First-principles data

MACE-MPA-0 (machine-learned potential) run on ZrSn2GeSi2N8 in Pm finished: volume of the conventional unit cell (14 atoms) = 193.7 Å³, volume per atom = 13.84 Å³
GGA-PBEsol run on Cr6AlSi in P4/mmm, no. 123 (remark: doubtful) finished: unit cell volume = 94.48 Å³, number of atoms in the cell = 8
r²SCAN run on AgSnTeO6 in C2/c, no. 15 finished: volume of the conventional unit cell = 466.6 Å³, number of atoms in the cell = 36
r²SCAN run on Sr3PbS4 in Pmmm finished: volume of the unit cell (8 atoms) = 219.3 Å³, volume per atom = 27.41 Å³
r2SCAN+rVV10 run on Li16Zn8Al16Se37S2 in P1, no. 1 finished: conventional cell volume = 1782 Å³, number of atoms in the cell = 79
GGA-PBEsol run on CoNi3HfZrSi4 in P2, no. 3 finished: unit cell volume (Z = 1) = 132.6 Å³
PET-OMat-S+D3(BJ) (machine-learned potential) run on CSe2 in Pnma finished: cell volume = 343.4 Å³, number of formula units Z = 4
r2SCAN+D4 run on CeNiC2 in Amm2, no. 38 finished: unit cell volume = 104.5 Å³, number of atoms in the cell = 8
GGA-PBE run on 7M weberite calcium pyrotantalate finished: unit cell volume (Z = 28) = 4078 Å³, volume per atom = 13.24 Å³
GGA-PBEsol run on PbZnTe2 in I4/mcm finished: cell volume = 435.0 Å³, number of atoms in the cell = 16
AM05 run on Ca6BiSbN2 in Fm-3m, no. 225 finished: volume of the conventional unit cell = 905.9 Å³, number of formula units Z = 4
LDA run on La2PtCu in Amm2, no. 38 finished: unit-cell volume = 188.6 Å³, number of atoms in the cell = 8